First-principles data

At the PBEsol level, tetragonal PtRh4Ti5 [P4/mmm, no. 123] shows a softest optical mode frequency at q = 0 (negative if unstable) of 43.53 1/cm.
According to SCAN, Hg3AsS4Cl [P63mc] has a V/N of 24.8 Å³/atom.
According to r²SCAN, orthorhombic Sn13Y5 [Immm, no. 71] has a free-carrier plasma frequency of 3.77 eV, a Fermi-surface rms average of vF of 6.28 ×10⁵ m/s, a ρλ of 24.2 ×10⁻¹⁶ Ω m², a lowest plasma frequency ωp of 1.90 eV, a maximum plasma energy ħω_p of 4.63 eV and a product of resistivity and electron mean free path along the most favourable axis of 16.8 ×10⁻¹⁶ Ω m².
According to r2SCAN+rVV10, Sb (0001) (R-3m)/RuAl (110) (Pm-3m) has a work of separation W_sep of 1.79 J/m^2, a minimum distance across the interface d_min of 2.57 Å and a Φ(Sb) − Φ(RuAl) of -0.684 eV.
At the LDA level, the (100) surface of Nb2Co2In [P4/mbm] (10.5 Å film) (remark: doubtful: it includes the strain energy of another functional's geometry) shows an E_surf of 2.44 J/m^2.
At the r2SCAN+U level, SrV3O7 [Pmmn] shows an elastic stiffness C44 of 43.3 GPa, an elastic stiffness C55 of 1.9 GPa and an elastic stiffness C66 of 32.4 GPa.
At the PET-OMat-S (machine-learned potential) level, tetragonal RhWTi2 [P4/mmm, no. 123] shows a bulk modulus of 190 GPa.
At the r²SCAN level, cubic Pt2Zr4N [Fd-3m, no. 227] shows a L* (CIELAB colour) of 73, an a* of 4, a CIE b* of 3 and a chroma (C*ab) of 5.
According to r2SCAN+rVV10, rhombohedral Na3K3GeI8 [R-3m, no. 166] has an energy above the convex hull of 21 meV atom⁻¹, a cohesive energy (E_coh) of 2.76 eV atom⁻¹, a crystal density of 3.62 g cm⁻³ and a ΔHf (incl. SOC) of -1.294 eV atom⁻¹.
According to HSE06, InAlWO6 [P-31c] has a theoretical band gap of 4.05 eV.
At the PBEsol level, W_Sc in tetragonal Al4Ta2Sc [I4/mmm, no. 139] (1 out of 4) shows a ΔE_sub of 2.70 eV.
At the HSE06 level, tetragonal IrNiScSi2 [I-4m2, no. 119] shows a maximum absolute site-projected moment within Ni spheres of 0.54 μ_B.